DFT results

BiAgSr (P63mc, hexagonal) by DFT-PBEsol -> lowest optical phonon at the zone centre (negative if imaginary) 50.29 cm⁻¹
Li2ZnSiS4 (Pmn21, orthorhombic) by DFT-PBEsol -> lowest optical phonon at the zone centre (negative if imaginary) 72.10 cm⁻¹, mean electronic relative permittivity 4.780, long-wavelength refractive index (mean over directions) 2.186
Sn3Ge7 (R3m) by GFN1-xTB (tight binding) -> lowest optical phonon at the zone centre (negative if imaginary) 16.97 cm⁻¹
ordered Ga0.5Al0.5P (C2/m, monoclinic) by DFT (r2SCAN) -> lowest optical phonon at the zone centre (negative if imaginary) 80.00 cm⁻¹
Hf2N2S (P63/mmc, hexagonal) by PET-OMAD-S (machine-learned potential) -> lowest optical phonon at the zone centre (negative if imaginary) 50.85 cm⁻¹, mean lattice thermal conductivity at 300 K 21.73 W/(m K), lattice thermal conductivity across the c axis at 300 K 27.41 W/(m K), lattice thermal conductivity along the c axis at 300 K 10.36 W/(m K), mean lattice thermal conductivity at 300 K with a single isotope of each element 22.06 W/(m K)
Zn5Pb2S5Te2 (R3m, rhombohedral), keeping the Cd2Zn5S5Te2 lattice by PET-OMat-S (machine-learned potential) -> lowest optical phonon at the zone centre (negative if imaginary) -38.86 cm⁻¹
InGaS2Se (Cmc21) by SevenNet-0+D3(BJ) (machine-learned potential) -> lowest optical phonon at the zone centre (negative if imaginary) 28.65 cm⁻¹
RbLiMoO4 (P63) by PET-OMat-S (machine-learned potential) -> lowest optical phonon at the zone centre (negative if imaginary) 37.49 cm⁻¹
NbOIBr2 (C2, monoclinic) by HSE06+D3(BJ) -> lowest optical phonon at the zone centre (negative if imaginary) 38.34 cm⁻¹
Sc2RuNi (Fm-3m) by vdW-DF-C09 -> lowest optical phonon at the zone centre (negative if imaginary) 174.1 cm⁻¹
SnFeMn (Pnma, orthorhombic) by SevenNet-l3i5 (machine-learned potential) -> lowest optical phonon at the zone centre (negative if imaginary) 68.94 cm⁻¹
Mg2Sc2Ni (I4/mmm), +2% biaxial strain in the (001) plane, other dimensions held by MACE-MPA-0 (machine-learned potential) -> lowest optical phonon at the zone centre (negative if imaginary) 89.05 cm⁻¹
Ag3ZrF7 (Cm), on the lattice of Ag3TiF7 by DFT (r2SCAN) -> lowest optical phonon at the zone centre (negative if imaginary) 35.66 cm⁻¹, mean electronic relative permittivity 3.104, long-wavelength refractive index (mean over directions) 1.762
ScRb3Br6 (R-3, rhombohedral) by SevenNet-0 (machine-learned potential) -> lowest optical phonon at the zone centre (negative if imaginary) 33.37 cm⁻¹
SrRhGe2Si (I4mm) by DFT-PBEsol -> lowest optical phonon at the zone centre (negative if imaginary) 122.5 cm⁻¹, resistivity from phonons at 300 K (in the basal plane) 26.01 μΩ cm, resistivity from phonons at 300 K (along c) 18.76 μΩ cm, electron-phonon coupling constant λ 0.417, electrons' mean free path at 300 K 8.248 nm
Cu2AlBO4 (I-4) by SevenNet-l3i5 (machine-learned potential) -> lowest optical phonon at the zone centre (negative if imaginary) -45.84 cm⁻¹
Ag2Cu3Ni (P-3m1, trigonal), +1% uniaxial strain parallel to [0001] by EAM (force field) -> lowest optical phonon at the zone centre (negative if imaginary) 40.66 cm⁻¹
Sc4BSb2 (I4/mmm, tetragonal) by SevenNet-0 (machine-learned potential) -> lowest optical phonon at the zone centre (negative if imaginary) 69.76 cm⁻¹
ZnO (I4/m) by DFT (r2SCAN) -> lowest optical phonon at the zone centre (negative if imaginary) 71.17 cm⁻¹, mean lattice thermal conductivity at 300 K 12.29 W/(m K), lattice thermal conductivity across the c axis at 300 K 10.61 W/(m K), lattice thermal conductivity along the c axis at 300 K 15.66 W/(m K), mean lattice thermal conductivity at 300 K with a single isotope of each element 12.72 W/(m K) [observed: ZnO (P63mc): thermal conductivity = 54 W/(m K) (single crystal, along c, 300 K); ZnO (wurtzite, P63mc): thermal conductivity = 0.54 W/(cm K) (approximate value), thermal conductivity = 60 W/(m K) (in the basal plane)]
Mo3B4 (Immm, orthorhombic) by PET-OMat-S (machine-learned potential) -> lowest optical phonon at the zone centre (negative if imaginary) 122.0 cm⁻¹
KHBrI (Pm) by DFT (r2SCAN) -> lowest optical phonon at the zone centre (negative if imaginary) 38.42 cm⁻¹, mean electronic relative permittivity 2.585, long-wavelength refractive index (mean over directions) 1.608
Mg4Sb2O (I4/mmm), on the lattice of Mg4Bi2O by DFT-PBEsol -> lowest optical phonon at the zone centre (negative if imaginary) 82.15 cm⁻¹
Ni3FeB2 (Fmm2, orthorhombic) by DFT-PBEsol (remark: not the ground state) -> lowest optical phonon at the zone centre (negative if imaginary) 145.6 cm⁻¹
SnZn3Te4 (I-42m, tetragonal) by DFT (LDA) -> lowest optical phonon at the zone centre (negative if imaginary) 24.43 cm⁻¹